Mn₃FeRh₂ in No. 123 by DFT-PBEsol => volume of the unit cell (6 atoms) 74.58 Å³
RbUSe2F in P21/m by r²SCAN+rVV10 => volume of the unit cell (Z = 2) 293.3 Å³
FeB-type YNi by DFT (r2SCAN) => volume of the unit cell 160.7 Å³, number of formula units Z 4
MoWCo4 in F-43m by MACE-MPA-0 (machine-learned potential) => volume of the unit cell (24 atoms) 288.0 Å³
AgGaNb₂S₅ in No. 6 by r²SCAN+rVV10 => volume of the unit cell 343.6 Å³, number of formula units Z 2
CoPtNiAl₃ in No. 38 by DFT-PBEsol => volume of the unit cell (12 atoms) 150.4 Å³
Sr₂BiInSe₅ in No. 36 by r²SCAN+rVV10 => volume of the unit cell (36 atoms) 1011 Å³
ordered SnS₀.₅Se₀.₅ in No. 166 by DFT-PBE => volume of the unit cell (hexagonal axes) 321.0 Å³, number of atoms in the cell 12, volume per atom 26.75 Å³
B2 AlNi in Pm-3m by CHGNet 0.3.0 (machine-learned potential) => volume of the unit cell 24.05 Å³, number of formula units Z 1
Au₆Cu in No. 166 by EAM (force field) => volume of the unit cell (hexagonal axes) 336.3 Å³, number of atoms in the cell 21
HfTaO₄ in No. 14 by DFT-PBE => volume of the unit cell (12 atoms) 148.7 Å³, volume per atom 12.39 Å³
Hf₂Mn₃Ga in No. 166 by HISS => volume of the unit cell (hexagonal axes, Z = 3) 263.0 Å³
K2AcPuS4 in P2/m by r²SCAN+rVV10 => volume of the unit cell 230.4 Å³, number of formula units Z 1
TiFe₃Al₂ in No. 123 by EAM (force field) => volume of the unit cell (Z = 1) 82.51 Å³
Ag₂AlF₅ in No. 71 by DFT (LDA) => volume of the unit cell (16 atoms) 194.7 Å³
GaOCl in No. 11 by PET-OMat-S+D3(BJ) (machine-learned potential) => volume of the unit cell (Z = 2) 114.2 Å³
alpha-BeCl₂ in No. 72 by PET-OMAD-S+D3(BJ) (machine-learned potential) => volume of the unit cell (Z = 4) 248.8 Å³, volume per atom 20.73 Å³
NdScSb in No. 139 by DFT-PBEsol => volume of the unit cell 320.2 Å³, number of atoms in the cell 12
NaPd₂Al in No. 123 by DFT (r2SCAN) => volume of the unit cell 65.44 Å³, number of atoms in the cell 4
Fe2CoNi9 in P4/mmm by DFT (LDA) => volume of the unit cell (12 atoms) 122.0 Å³
CdMg₄S₄Se in No. 160 by DFT (r2SCAN) => volume of the unit cell (hexagonal axes) 716.3 Å³, number of formula units Z 3
SrScPO in Pmc21 by MACE-MPA-0+D3(BJ) (machine-learned potential) => volume of the unit cell (Z = 2) 182.0 Å³
WCu₂Al₈ in No. 12 by DFT (r2SCAN) => volume of the unit cell (Z = 2) 322.6 Å³
Zr5GaBi in I4/mmm by DFT (r2SCAN) => volume of the unit cell 615.7 Å³, number of formula units Z 4
Ta₃Mo₄ in No. 139 by DFT-PBEsol => volume of the unit cell 226.5 Å³, number of formula units Z 2, volume per atom 16.18 Å³
Ag₂SnTe₃ in No. 164 by r²SCAN+rVV10 => volume of the unit cell 157.4 Å³, number of formula units Z 1
ordered Mg₀.₅Cd₀.₅CoO₂ in No. 160 by DFT-PBEsol (remark: not the ground state) => volume of the unit cell (hexagonal axes, 24 atoms) 295.3 Å³
ilmenite NaNbO₃ by DFT (r2SCAN) => volume of the unit cell (hexagonal axes) 384.0 Å³, number of formula units Z 6
Ba₃CoC₄ in No. 12 by DFT-PBEsol => volume of the unit cell (16 atoms) 318.8 Å³, volume per atom 19.92 Å³
LaPtGa2 in Cmcm by DFT (r2SCAN) => volume of the unit cell 670.1 Å³, number of atoms in the cell 32, volume per atom 20.94 Å³
RbO₃ in No. 14 by r²SCAN+U => volume of the unit cell (16 atoms) 283.0 Å³
MgLa₂ in No. 139 by SevenNet-0 (machine-learned potential) (remark: doubtful: it relaxed to a cell whose proportions differ from the given one's by over 8%) => volume of the unit cell 199.7 Å³, number of atoms in the cell 6